According to r²SCAN+rVV10 with HSE06 band edges, antisite thallium on the bismuth sublattice in TlBiS₂ [R3̄m, No. 166] (at the chemical potential limit most favorable to the defect) (remark: further charges may be stable) has a midgap formation energy of 0.13 eV.
At the r²SCAN+SOC level, VPtS₂Se₂ [Pm, No. 6] shows an electronic density of states near the Fermi level (within about 0.4 eV) of 0.328 states/eV per atom, a maximum spin magnetic moment on a single atom of 1.423 μ_B and a max. abs. orbital moment on a single atom of 0.024 μ_B.
At the r²SCAN with HSE06 band edges level, nitrogen incorporated on the oxygen sublattice in K₂CdO₂ [Pbcn, No. 60] (at the chemical potential limit most favorable to the defect) shows a formation energy at the VBM for charge state +1 of 2.15 eV, a formation energy at the VBM for charge state 0 of 2.97 eV and a formation energy at the VBM for charge state -1 of 5.29 eV.
According to r2SCAN meta-GGA, Y₄SbPS₂ [P2/m, No. 10] has a Vzz(Sb) of 1.68 ×10²¹ V/m², a ηQ(Sb) of 0.43, a Sb quadrupolar coupling constant CQ (absolute value) of 22.1 MHz, a position of the highest-frequency peak in the antimony NQR spectrum of 6.40 MHz, a Vzz(P) of 0.82 ×10²¹ V/m² and a ηQ(P) of 0.26.